First-principles data

- hexagonal CsZnAs (space group P6_3/mmc): vdW-DF-cx elastic stiffness constant C13 11.93 GPa, elastic stiffness constant C33 54.62 GPa, elastic stiffness constant C44 17.65 GPa, ν (Hill average) 0.224, polycrystalline longitudinal sound velocity 3.589 km s⁻¹, shear sound speed (polycrystalline) 2.141 km s⁻¹
- rhombohedral TlTaF6 (space group R-3m): DFT-PBEsol elastic stiffness constant C13 9.00 GPa, elastic stiffness constant C33 23.09 GPa, elastic stiffness constant C44 4.45 GPa, ν (Hill average) 0.335, polycrystalline longitudinal sound velocity 2.046 km s⁻¹, shear sound speed (polycrystalline) 1.020 km s⁻¹
- tetragonal Hf2RuRh (space group P4/mmm): DFT-PBEsol elastic stiffness constant C13 173.0 GPa, elastic stiffness constant C33 255.7 GPa, elastic stiffness constant C44 72.05 GPa, unscreened plasma energy averaged over polarisation directions 5.245 eV, ħω_p,ab 5.204 eV, c-axis unscreened plasma energy 5.327 eV
- Li2MgSnSe4 (space group I-4): DFT-PBEsol elastic stiffness constant C13 28.89 GPa, elastic stiffness constant C33 43.48 GPa, elastic stiffness constant C44 18.56 GPa, ν (Hill average) 0.334, polycrystalline longitudinal sound velocity 3.527 km s⁻¹, shear sound speed (polycrystalline) 1.761 km s⁻¹
- tetragonal RbSrH2F (space group P4/mmm): DFT (LDA) elastic stiffness constant C13 12.09 GPa, elastic stiffness constant C33 121.8 GPa, elastic stiffness constant C44 12.42 GPa, ν (Hill average) 0.257, polycrystalline longitudinal sound velocity 4.126 km s⁻¹, shear sound speed (polycrystalline) 2.360 km s⁻¹
- tetragonal WFePt2 (space group P4/mmm): DFT (LDA) elastic stiffness constant C13 202.8 GPa, elastic stiffness constant C33 434.5 GPa, elastic stiffness constant C44 170.0 GPa, maximum atom-resolved spin moment 2.813 μB, orbital part of the moment on the most strongly magnetic element 0.065 μB, ν (Hill average) 0.278
- GaAl2BN4 (space group P3m1): DFT-PBEsol elastic stiffness constant C13 101.0 GPa, elastic stiffness constant C33 518.9 GPa, elastic stiffness constant C44 99.56 GPa, ν (Hill average) 0.314, empirical Vickers hardness estimate 13.97 GPa, polycrystalline longitudinal sound velocity 9.089 km s⁻¹
- KBrCl2 (space group R-3m): DFT (r2SCAN) elastic stiffness constant C13 8.08 GPa, elastic stiffness constant C33 34.83 GPa, elastic stiffness constant C44 7.31 GPa, ν (Hill average) 0.379, polycrystalline longitudinal sound velocity 2.728 km s⁻¹, shear sound speed (polycrystalline) 1.205 km s⁻¹